With PBE+D3(BJ), we obtain for a freestanding sheet of HfVS4 [P2/m, no. 10] (1-layer) an energy of cleavage of 0.51 J/m^2.
With PBE+D3(BJ), we obtain for a freestanding sheet of Ge2AsP [Cm, no. 8] (1-layer) an energy of cleavage of 0.48 J/m^2.